Computed values

r2SCAN+U shifted to the HSE06 gap gives Li6FeCl8 (I4/mmm) a long-wavelength index of refraction of 1.73, an optical dielectric constant of 3.01, a real part of the complex refractive index at 589 nm of 1.76, an Abbe number of 47, a direct absorption edge (α = 1 μm⁻¹) of 5.32 eV and a theoretical absorption threshold measured from the band-gap energy of 1.39 eV.

r²SCAN predicts that the (120) betaII-lithium zinc orthosilicate surface (Li termination above O, Zn, half a layer of O and LiO) has a Li surface-atom displacement along the outward normal, referenced to the slab center of -0.08 angstrom.

r2SCAN+rVV10 predicts that La₆OP₃S₂ (#12) has an unsigned quadrupole coupling constant (QCC) of S of 1.68 MHz and a highest pure quadrupole resonance frequency of sulfur of 0.856 MHz.

r2SCAN+rVV10 predicts that CuSbTe (#12) has an occupation n_3d per Cu atom of 9.8, a copper 3d band centre (filled states only, Fermi level at zero) of -3.14 eV, an occupation n_5s per Sb atom of 1.8, an antimony 5s band centre (filled states only, Fermi level at zero) of -9.73 eV, an occupation n_5p per Sb atom of 3.1 and an antimony 5p band centre (filled states only, Fermi level at zero) of -3.84 eV.

r²SCAN predicts that interstitial As in Hf2Ti3N4 (P-3m1) has a single-atom arsenic binding energy in the host of -1.35 eV, a relaxation volume Ω_rel of an interstitial arsenic atom of 19.1 Å^3 and a change in total magnetic moment of the cell on adding one As atom of 0.00 Bohr magnetons.

r²SCAN predicts that ScFe₂Ge (scandium iron germanide) (#139) has a density of 6.42 g/cc, a ΔE vs. competing phases of 361 meV atom⁻¹, a cohesive energy of the solid of 4.40 eV atom⁻¹ and an electronic DOS g(EF) of 0.61 per eV per atom.

r2SCAN+rVV10 gives Tl₂Pu₂Cl₇ (thallium plutonium chloride) (#65) a magnetic moment at the Pu site of 5.13 Bohr magnetons.

r²SCAN predicts that MgPt2Si (Cmcm) has a second-order elastic constant C44 of 61.8 GPa, a second-order elastic constant C55 of 60.7 GPa and a second-order elastic constant C66 of 75.4 GPa.

r²SCAN gives YZrAu4 (P4/mmm) an EFG tensor eigenvalue Vzz for Y of -0.85 ×10²¹ V/m², an electric field gradient asymmetry η at the yttrium nucleus of 0.00, an EFG tensor eigenvalue Vzz for Zr of -3.51 ×10²¹ V/m², an electric field gradient asymmetry η at the zirconium nucleus of 0.00, an unsigned quadrupole coupling constant (QCC) of Zr of 14.9 MHz and a highest pure quadrupole resonance frequency of zirconium of 4.48 MHz.

GGA-PBEsol predicts that BaMg2SbBi (P3m1) has a frequency of the lowest Γ-point optical mode (negative values denote imaginary frequencies) of 59.34 cm-1.

WC predicts that RbCrTeO6 (P312) (at 5 GPa) has a magnetic moment of 0.11 Bohr magnetons per atom.

SOGGA11 predicts that a neutral vacancy on the germanium sublattice in AsGeSc₄Te₂ (#10) (32-atom cell) has a D(E) averaged from about 0.4 eV below to about 0.4 eV above EF of 0.438 states/eV per atom.

the RPA on the spins' coupling (on r2SCAN+U's orbitals) predicts that CsCr2OsO6 (P6322) has an energy of antiparallel relative to parallel spins in the random phase approximation of -33 meV per magnetic atom.

GGA-PBEsol gives BaPb₂Nb₂O₈ (barium lead niobium oxide) (#160) a formation energy per atom of -2.32 eV atom⁻¹.

LDA gives enargite-type copper(I) tetrathiophosphate a theoretical largest energy gap near the Fermi level of 1.066 eV and a theoretical HOMO-LUMO gap of 1.066 eV.

r²SCAN gives CuMgO₆Si₂ (#15) a magnetic moment of 0.00 Bohr magnetons per atom.